Simulation summary

Zn3BeSe4 (P-43m, no. 215), interstitial zinc (Zn(i)), growth conditions giving the lowest defect formation energy; r2SCAN with HSE06 band edges (remark: further charges may be stable); E_form at the VBM (q = -1): 6.57 eV; E_form at the VBM (q = -2): 9.46 eV
BaSrZn2O2Se2 (P3m1, no. 156), hydrogen at an interstitial site (H(i)), growth conditions giving the lowest defect formation energy; r2SCAN with HSE06 band edges; E_form at the VBM (q = +1): -0.80 eV; E_form at the VBM (q = -1): 4.12 eV
MgTe2O5 (Pbcn), Nd on Te's site, in the growth that favours it most; r2SCAN with HSE06 band edges (remark: further charges may be stable); E_form at the VBM (q = +1): 3.16 eV; E_form at the VBM (q = 0): 2.73 eV; E_form at the VBM (q = -1): 3.55 eV
wurtzite-stannite Ag2HgSnSe4, strontium incorporated on the silver sublattice (Sr(Ag)), growth conditions giving the lowest defect formation energy; r2SCAN+rVV10 with HSE06 band edges; E_form at the VBM (q = +1): 0.56 eV; E_form at the VBM (q = 0): 0.99 eV
Dy(IO3)3 (P21/c), interstitial O, in equilibrium with the phases into which the crystal would decompose; r2SCAN with HSE06 band edges; E_form at the VBM (q = -2): 6.97 eV
CdSbP (C2, no. 5), oxygen incorporated on the phosphorus sublattice (O(P)), growth conditions giving the lowest defect formation energy; r2SCAN+rVV10 with HSE06 band edges; E_form at the VBM (q = +1): 1.50 eV; E_form at the VBM (q = 0): 2.20 eV; E_form at the VBM (q = -1): 2.95 eV
LaY3O6 (C2), Dy on La's site, site 2a at 0 0 0, in the growth that favours it most; r2SCAN with HSE06 band edges (remark: further charges may be stable); E_form at the VBM (q = 0): -0.07 eV
wurtzite-derived cadmium germanium nitride, praseodymium incorporated on the cadmium sublattice (Pr(Cd)), in equilibrium with the host's decomposition products; r2SCAN with HSE06 band edges (remark: further charges may be stable); E_form at the VBM (q = +1): -1.37 eV; E_form at the VBM (q = 0): 0.88 eV
Rb2NaAl6F21 (C2), O on F's site, site 4c at 0.03 0.65 0.29, in the growth that favours it most; r2SCAN with HSE06 band edges (remark: By its imaginary polar vibration the perfect crystal would distort at 0 K, and these numbers are for the undistorted form); E_form at the VBM (q = 0): 1.75 eV; E_form at the VBM (q = -1): 6.08 eV
Ge (germanium), substitutional sodium (Na(Ge)), growth conditions giving the lowest defect formation energy; r2SCAN with HSE06 band edges; E_form at the VBM (q = -2): 4.02 eV; E_form at the VBM (q = -3): 4.51 eV
BaAl2(P2O7)2 (P-1, no. 2), carbon incorporated on the oxygen sublattice (C(O)), 2i site at (0.23, 0.64, 0.98), under the growth conditions most favorable for the defect; r2SCAN with HSE06 band edges; E_form at the VBM (q = +2): -0.01 eV; E_form at the VBM (q = +1): 1.62 eV; E_form at the VBM (q = 0): 5.26 eV; E_form at the VBM (q = -1): 9.12 eV; E_form at the VBM (q = -2): 15.15 eV
BeGeN2 (I-42d), O on N's site, in equilibrium with the phases into which the crystal would decompose; r2SCAN with HSE06 band edges; E_form at the VBM (q = +1): -0.54 eV; E_form at the VBM (q = -1): 6.71 eV
BaMgF4 (Cmc21), interstitial H, in the growth that favours it most; r2SCAN with HSE06 band edges; E_form at the VBM (q = +1): -3.66 eV; E_form at the VBM (q = 0): 3.27 eV; E_form at the VBM (q = -1): 9.22 eV
RbZn2(BO3)Cl2 (R32, no. 155), rubidium vacancy defect (Vac(Rb)), growth conditions giving the lowest defect formation energy; r2SCAN with HSE06 band edges; E_form at the VBM (q = +1): 1.73 eV; E_form at the VBM (q = 0): 1.93 eV; E_form at the VBM (q = -1): 3.21 eV
Mg5SeS4 (I4/mmm), Se on S's site, site 4e at 0 0 0.1, in the growth that favours it most; r2SCAN with HSE06 band edges; E_form at the VBM (q = +2): 0.10 eV; E_form at the VBM (q = +1): -0.14 eV; E_form at the VBM (q = 0): 0.04 eV
Na6CdCl8 (Fm-3m), Cl vacancy, site 24e at 0.24 0 0, in the growth that favours it most; r2SCAN with HSE06 band edges (remark: further charges may be stable); E_form at the VBM (q = +1): -2.12 eV; E_form at the VBM (q = 0): 1.96 eV; E_form at the VBM (q = -1): 6.01 eV
NaLi3SiO4 (I41/a, no. 88), antisite lithium on the silicon sublattice (Li(Si)), growth conditions giving the lowest defect formation energy; r2SCAN with HSE06 band edges; E_form at the VBM (q = +2): 1.06 eV; E_form at the VBM (q = +1): 1.91 eV; E_form at the VBM (q = 0): 3.49 eV; E_form at the VBM (q = -1): 5.78 eV; E_form at the VBM (q = -2): 8.20 eV; E_form at the VBM (q = -3): 12.71 eV
FeSi4P4 (P1, no. 1), germanium incorporated on the phosphorus sublattice (Ge(P)), Wyckoff position 1a at (0.63, 0.4, 0.12), chemical potentials most favourable to the defect; r2SCAN with HSE06 band edges; E_form at the VBM (q = 0): 1.24 eV; E_form at the VBM (q = -1): 2.11 eV
ScSbSe3 (P21/m, no. 11), tin incorporated on the antimony sublattice (Sn(Sb)), growth conditions giving the lowest defect formation energy; r2SCAN+rVV10 with HSE06 band edges; E_form at the VBM (q = 0): 0.35 eV; E_form at the VBM (q = -1): 0.38 eV
C2H8NNaO6P2 (P-1, no. 2), hydrogen vacancy defect (Vac(H)), Wyckoff position 2i (0.25, 0.92, 0.98), chemical potentials set by the decomposition products; r2SCAN+rVV10 with HSE06 band edges; E_form at the VBM (q = +1): 0.00 eV; E_form at the VBM (q = 0): 2.95 eV; E_form at the VBM (q = -1): 4.18 eV
cubic diamond (carbon), substitutional tellurium (Te(C)), growth conditions giving the lowest defect formation energy; r2SCAN with HSE06 band edges; E_form at the VBM (q = +2): 13.39 eV; E_form at the VBM (q = +1): 16.50 eV; E_form at the VBM (q = 0): 20.56 eV
orthorhombic barium orthosilicate, nitrogen incorporated on the oxygen sublattice (N(O)), growth environment most conducive to this defect, lattice site 4c (0.49, 0.25, 0.58); r2SCAN with HSE06 band edges; E_form at the VBM (q = 0): 1.77 eV; E_form at the VBM (q = -1): 4.49 eV
SrHfSi3O9 (P-6c2, no. 188), strontium vacancy defect (Vac(Sr)), growth conditions giving the lowest defect formation energy; r2SCAN with HSE06 band edges (remark: further charges may be stable); E_form at the VBM (q = -1): 5.88 eV; E_form at the VBM (q = -2): 7.72 eV
CdSe (cadmium selenide) (P63mc, no. 186), selenium vacancy defect (Vac(Se)), 2b position, (x, y, z) = (1/3, 2/3, 0.44), growth chemical potentials giving the defect its lowest E_form; r2SCAN+rVV10 with HSE06 band edges (remark: further charges may be stable); E_form at the VBM (q = +2): -0.36 eV; E_form at the VBM (q = 0): 1.33 eV
BaLaAuSeS2 (Cmcm, no. 63), selenium vacancy defect (Vac(Se)), growth conditions giving the lowest defect formation energy; r2SCAN+rVV10 with HSE06 band edges (remark: further charges may be stable); E_form at the VBM (q = +2): 1.07 eV; E_form at the VBM (q = +1): 1.88 eV; E_form at the VBM (q = 0): 2.11 eV; E_form at the VBM (q = -1): 4.23 eV; E_form at the VBM (q = -2): 6.29 eV
CuAu-ordered GaAlAs2 (P-4m2), Ga on Al's site, in the growth that favours it most; r2SCAN with HSE06 band edges; E_form at the VBM (q = 0): -0.01 eV
AgGeSbO5 (C2/c, no. 15), silicon incorporated on the antimony sublattice (Si(Sb)), growth conditions giving the lowest defect formation energy; r2SCAN with HSE06 band edges (remark: further charges may be stable); E_form at the VBM (q = 0): 2.32 eV; E_form at the VBM (q = -1): 3.52 eV
Zr2N2Se (P63/mmc, no. 194), aluminum incorporated on the zirconium sublattice (Al(Zr)), growth conditions giving the lowest defect formation energy; r2SCAN with HSE06 band edges; E_form at the VBM (q = 0): 2.75 eV; E_form at the VBM (q = -1): 2.77 eV
Ga4SnS7 (Pc, no. 7), antisite gallium on the tin sublattice (Ga(Sn)), growth conditions giving the lowest defect formation energy; r2SCAN with HSE06 band edges (remark: further charges may be stable); E_form at the VBM (q = +1): -0.32 eV; E_form at the VBM (q = 0): 1.17 eV; E_form at the VBM (q = -1): 2.60 eV
ZrP2S6 (P42/m), F on S's site, site 4j at 0.18 0.84 0, in the growth that favours it most; r2SCAN with HSE06 band edges; E_form at the VBM (q = +1): 0.05 eV; E_form at the VBM (q = -1): 3.06 eV
CdZnSe2 (I-42d, no. 122), lithium incorporated on the zinc sublattice (Li(Zn)), growth conditions giving the lowest defect formation energy; r2SCAN+rVV10 with HSE06 band edges; E_form at the VBM (q = +1): 1.28 eV; E_form at the VBM (q = 0): 1.11 eV; E_form at the VBM (q = -1): 1.18 eV
HP-clinoenstatite magnesium metasilicate, interstitial oxygen (O(i)), growth conditions giving the lowest defect formation energy; r2SCAN with HSE06 band edges; E_form at the VBM (q = +1): 3.06 eV; E_form at the VBM (q = 0): 3.94 eV; E_form at the VBM (q = -1): 6.82 eV; E_form at the VBM (q = -2): 9.82 eV